Computed values

According to PET-MAD-S 1.6 (machine-learned potential), Ag3C3N3Te2S (#8) has a cell volume V of 651.3 Å³ and a number of formula units Z of 2.
According to DFT (r2SCAN), K2S2O5 (#11) has a conventional cell volume of 315.9 Å³ and a number of formula units Z of 2.
According to DFT (r2SCAN), BaTi2As2O (P4/mmm) has a cell volume (6 atoms) of 121.1 Å³.
At the DFT (r2SCAN) level, Ce3Ag4Sn4 (#71) shows a unit cell volume of 545.8 Å³ and a number of formula units Z of 2.
According to DFT (PBEsol), MnFe3 (Pm-3m) (remark: doubtful) has a volume of the unit cell (Z = 1) of 41.45 Å³.
At the DFT (r2SCAN) level, Nb3Al4 (#139) shows a cell volume of 235.8 Å³, a number of formula units Z of 2 and a volume per atom of 16.84 Å³.
At the PET-OMat-S (machine-learned potential) level, FeCo2Pb (#225) shows a unit cell volume of 226.8 Å³ and a number of atoms in the cell of 16.
At the MACE-MPA-0 (machine-learned potential) level, Nb3Ni2 (#139) shows a cell volume of 153.0 Å³ and a number of formula units Z of 2.
According to hybrid DFT (HSE06), MoIr4Al3 (#123) has a unit cell volume of 111.3 Å³ and a number of atoms in the cell of 8.
According to B3LYP, alpha-GeTe (remark: it relaxed far from the starting structure) has a volume of the conventional unit cell (hexagonal axes, Z = 3) of 416.0 Å³.
At the DFT (PBEsol) level, MgCo2O3 (#156) shows a cell volume of 67.84 Å³ and a number of atoms in the cell of 6.
At the r2SCAN+rVV10 level, Cu2BeSiTe4 (#82) shows a volume of the conventional unit cell of 396.0 Å³ and a number of atoms in the cell of 16.
At the PET-MAD-S 1.6 (machine-learned potential) level, TaN (P63/mmc) shows a volume of the conventional unit cell (Z = 2) of 42.99 Å³.
At the DFT (LDA) level, Bi2Te3 (R-3m) shows a unit-cell volume (hexagonal axes) of 497.4 Å³ and a number of formula units Z of 3.
According to r2SCAN+rVV10, Hg3(SO4)S2 (#36) has a cell volume V of 720.4 Å³, a number of atoms in the cell of 40 and a volume per atom of 18.01 Å³.
According to DFT (PBEsol), NbFe4Pd (#216) has a unit cell volume of 294.4 Å³ and a number of formula units Z of 4.
At the DFT (r2SCAN) level, Ba3FeTiN4 (#129) shows a unit cell volume (18 atoms) of 343.3 Å³.
According to DFT (r2SCAN), AuInO2 (#166) has a volume of the unit cell (hexagonal axes) of 177.0 Å³, a number of atoms in the cell of 12 and a volume per atom of 14.75 Å³.
At the r2SCANh level, Fe6AlMoP8Se8 (#1) shows a conventional cell volume (24 atoms) of 380.9 Å³ and a volume per atom of 15.87 Å³.
According to r2SCAN+U, BaLaFe2O6 (#225) has a conventional cell volume (40 atoms) of 487.6 Å³ and a volume per atom of 12.19 Å³.
At the SevenNet-0 (machine-learned potential) level, Al3Se2 (#166) (remark: doubtful: it relaxed to a cell whose proportions differ from the given one's by over 8%) shows a unit cell volume (hexagonal axes, 15 atoms) of 289.0 Å³.
According to PET-OMat-S (machine-learned potential), Y2Ag (#140) has a unit cell volume (Z = 4) of 333.0 Å³.
According to DFT (r2SCAN), NaSrP (F-43m) has a unit cell volume (Z = 4) of 348.8 Å³ and a volume per atom of 29.07 Å³.
At the PET-MAD-S 1.6 (machine-learned potential) level, Ca3MgRh4N4 (#121) shows a cell volume of 360.6 Å³, a number of formula units Z of 2 and a volume per atom of 15.02 Å³.
At the r2SCANh level, Ca7GeTa12O38 (#146) shows a unit cell volume (hexagonal axes) of 2392 Å³ and a number of formula units Z of 3.
At the rMS-RPBEl level, TaMo2 (#227) shows a cell volume V of 405.4 Å³ and a number of atoms in the cell of 24.
At the hybrid DFT (HSE06) level, Pb2Zn5S4Se3 (R3m) shows a unit cell volume (hexagonal axes, Z = 3) of 1044 Å³.
According to DFT (PBEsol), chalcopyrite CuGaSe2 has a volume of the conventional unit cell of 347.4 Å³ and a number of atoms in the cell of 16.
According to r2SCAN+U+rVV10, Tl2NiMnCl6 (P4/mmm) has a unit cell volume (10 atoms) of 235.1 Å³.
At the MACE-MPA-0 (machine-learned potential) level, Rb2LiAlH6 (#225) shows a cell volume V (40 atoms) of 534.1 Å³.
At the PBE+D3(BJ) level, Ca2O (#166) shows a cell volume (hexagonal axes) of 188.9 Å³, a number of formula units Z of 3 and a volume per atom of 20.99 Å³.
According to DFT (PBEsol), HfCu2Al (P63/mmc) has a unit-cell volume (8 atoms) of 118.2 Å³.